hexagonal cadmium telluride (CdTe) (P6₄22, #181) was studied in r²SCAN+SOC (remark: The undoped crystal's own electrons and holes change the coefficient by 10 μV/K or more up to 10¹⁹ per cm³ at 900 K, and the second set's often at heavier doping and lower temperature too. Those values hang on the gap, and on giving electrons and holes the same relaxation time. r2SCAN usually makes a gap too narrow. HSE06 gives these bands a gap of 0.81 eV), where its σ/τ at zero doping and T = 600 K equals 0.014 ×10¹⁸ per Ω m s and its σ/τ at zero doping and T = 900 K equals 0.16 ×10¹⁸ per Ω m s.

Within r²SCAN with HSE06 band edges, an O vacancy in pre-perovskite PTO (Wyck. 8h, x/a = 0.26, y/b = 0.55, z/c = 0) is found to have an unpaired-spin count for q = +2 of 0.00, an unpaired-spin count for q = +1 of 1, an unpaired-spin count for q = 0 of 0.00 and an unpaired-spin count for q = -1 of 1.

tetragonal Cs₂MgGeTe₄ (I4̄2m, #121) was studied in r²SCAN+rVV10, where its electric field gradient Vzz at Te equals 55.3 ×10²¹ V/m² and its (Vxx − Vyy)/Vzz at the Te site equals 0.29.

orthorhombic ScAgAl₂ (Pnma, #62) was studied in DFT (r2SCAN), where its ωp equals 1.32 eV, its root mean square (RMS) electron velocity on the Fermi surface equals 3.26 ×10⁵ m/s, its figure of merit ρ0λ equals 99.6 ×10⁻¹⁶ Ω m², its ħω_p,min equals 1.13 eV, its Drude plasma energy (maximum over directions) equals 1.56 eV and its ρλ along the most favorable axis equals 73.6 ×10⁻¹⁶ Ω m².

Rh5Pt6In (Cmmm) was studied in DFT (r2SCAN), where its μ_0M_s equals 0.37 T and its spin polarization at EF equals -3 %.

orthorhombic V₁₂AuSi₃ (Pmmm, #47) was studied in DFT (r2SCAN), where its C44 equals 76.7 GPa, its C55 equals 93.4 GPa and its C66 equals 87.2 GPa.

monoclinic KSrVSe₄ (P2₁/m, #11) was studied in r²SCAN+rVV10 shifted to the HSE06 gap, where its 589 nm refractive index for polarization 45° off the c-axis equals 2.86, its RI at 589 nm (vibration direction 27° from a) equals 3.17 and its index of refraction for b-polarized light (589 nm) equals 3.47.

Within the RPA on formation and cohesion (on r²SCAN's orbitals), tetragonal aluminum antimonate (AlSbO₄) (P4̄2₁m, #113) is found to have a RPA-calculated E_form of -2.36 eV/atom and an atomisation energy per atom within the random phase approximation (RPA) of 4.99 eV/atom.